Computed values

half-Heusler TiPtGe (F-43m), at 10 GPa
functional: PBEsol on HSE06 bands+SOC
μh (300 K, directional average): 92.08 cm²/Vs